HSE06 run on thortveitite-type In2Ge2O7 (C2/m), (010) surface, ending in In over 2 O, from the bulk band edges finished: surface electron affinity = 4.5 eV
r²SCAN0 run on orthorhombic Ag2SnSSe2 (Cmc21) (remark: doubtful) finished: theoretical band gap = 1.7 eV